Calculations on Al2O3 (space group C2/m) (at 600 K) with DFT-r2SCAN yield a wavenumber below which vibrational modes carry 50% of the heat current of 118 1/cm and a wavenumber below which vibrational modes carry 90% of the heat current of 238 1/cm.

Calculations on Ag3Sn2Si3P6 (space group I-43m, cubic) (at 600 K) with DFT-r2SCAN yield a wavenumber below which vibrational modes carry 50% of the heat current of 40 1/cm and a wavenumber below which vibrational modes carry 90% of the heat current of 289 1/cm.

With DFT-r2SCAN, we obtain for Al2WO6 (space group P-31m, trigonal) (at 300 K) a wavenumber below which vibrational modes carry 50% of the heat current of 111 1/cm and a wavenumber below which vibrational modes carry 90% of the heat current of 358 1/cm.

With r2SCAN+U+rVV10, we obtain for VO(OH)2 (space group C2/c) (at 300 K) a wavenumber below which vibrational modes carry 50% of the heat current of 107 1/cm and a wavenumber below which vibrational modes carry 90% of the heat current of 291 1/cm.

With DFT-r2SCAN, we obtain for GdRuO4 (space group C2/c, monoclinic) (at 300 K) a wavenumber below which vibrational modes carry 50% of the heat current of 62 1/cm and a wavenumber below which vibrational modes carry 90% of the heat current of 206 1/cm.

With r2SCAN+rVV10, we obtain for CrMoSe2S2 (space group P-6m2, hexagonal) (at 300 K) a wavenumber below which vibrational modes carry 50% of the heat current of 90 1/cm and a wavenumber below which vibrational modes carry 90% of the heat current of 151 1/cm.

With DFT-r2SCAN, we obtain for NbO2 (space group I4_1/a, tetragonal) (at 600 K) a wavenumber below which vibrational modes carry 50% of the heat current of 80 1/cm and a wavenumber below which vibrational modes carry 90% of the heat current of 221 1/cm.

With r2SCAN+rVV10, we obtain for ordered AgInTe1.5S0.5 (space group C2, monoclinic) (at 300 K) a wavenumber below which vibrational modes carry 50% of the heat current of 17 1/cm and a wavenumber below which vibrational modes carry 90% of the heat current of 67 1/cm.